{"formula": "Cd4Zn3S6Se", "sg": "R3m", "xc": "r2SCAN", "a-axis length [Å]": 4.013, "cell length c [Å]": 70.00}